Simulation summary

formula & symmetry & theory & result \\
\hline
HfRuZn4 & F-43m & DFT-r2SCAN & shear modulus 97.4 GPa; modulus of elasticity 243 GPa; Poisson's coefficient ν 0.25; density 10.6 g cm⁻³; bulk modulus 161 GPa; A^U 0.04 \\
TiO(NO3)2 & Cmc21 & r2SCAN+rVV10 & shear modulus 9 GPa; modulus of elasticity 25 GPa \\
TaV$_5$Mo$_6$ & No. 71 & DFT-r2SCAN & shear modulus 66.6 GPa; modulus of elasticity 183 GPa; Poisson's coefficient ν 0.37; density 9.51 g cm⁻³; bulk modulus 236 GPa; A^U 1.1 \\
La$_3$Cu$_2$In$_3$ & No. 63 & DFT-r2SCAN & shear modulus 23 GPa; modulus of elasticity 62 GPa \\
Sr3CuNb2O9 & C2/m & DFT-r2SCAN & shear modulus 68.5 GPa; modulus of elasticity 177 GPa; Poisson's coefficient ν 0.30; density 5.62 g cm⁻³; bulk modulus 139 GPa; A^U 0.34 \\
Sc4Pt2Cu3 & P-3m1 & DFT-r2SCAN & shear modulus 27.5 GPa; modulus of elasticity 75.8 GPa; Poisson's coefficient ν 0.38; density 8.21 g cm⁻³; bulk modulus 103 GPa; A^U 1.4 \\
Sr$_4$SiP$_4$ & No. 218 & r2SCAN+rVV10 & shear modulus 34.2 GPa; modulus of elasticity 84.9 GPa; Poisson's coefficient ν 0.24; density 3.50 g cm⁻³; bulk modulus 54.6 GPa; A^U 0.11 \\
Ag$_2$SnSbTe$_4$ & No. 10 & r2SCAN+rVV10 & shear modulus 24.7 GPa; modulus of elasticity 64.9 GPa; Poisson's coefficient ν 0.32; density 7.30 g cm⁻³; bulk modulus 58.5 GPa; A^U 0.83 \\
TiCoRhAl & No. 216 & DFT-r2SCAN & shear modulus 102 GPa; modulus of elasticity 259 GPa; Poisson's coefficient ν 0.27; density 7.38 g cm⁻³; bulk modulus 191 GPa; A^U 0.27 \\
Mo4GaAlC2 & P-6m2 & DFT-r2SCAN & shear modulus 113.2 GPa; modulus of elasticity 286 GPa \\
C20H16Cd2N10O16 & P-1 & r2SCAN+rVV10 & shear modulus 11.3 GPa; modulus of elasticity 29.3 GPa; Poisson's coefficient ν 0.30; density 2.34 g cm⁻³; bulk modulus 20.3 GPa; A^U 4.5 \\
In2ClF & Pmc21 & r2SCAN+rVV10 & shear modulus 9 GPa; modulus of elasticity 22 GPa \\
Sr4MnP4 & P42/nmc & r2SCAN+rVV10 & shear modulus 27.1 GPa; modulus of elasticity 69.1 GPa; Poisson's coefficient ν 0.28; density 3.64 g cm⁻³; bulk modulus 51.2 GPa; A^U 0.29 \\
Ti$_2$O(PO$_4$)$_2$ & No. 12 & DFT-r2SCAN & shear modulus 63.9 GPa; modulus of elasticity 159 GPa; Poisson's coefficient ν 0.25; density 3.36 g cm⁻³; bulk modulus 86.9 GPa; A^U 1.3 \\
zirconium(II) fluoride & No. 194 & r2SCAN+D4 & shear modulus 39 GPa; modulus of elasticity 94 GPa \\
Zr$_4$Ta$_3$ & No. 191 & DFT-r2SCAN & shear modulus 26.5 GPa; modulus of elasticity 74.5 GPa; Poisson's coefficient ν 0.40; density 10.3 g cm⁻³; bulk modulus 129 GPa; A^U 0.68 \\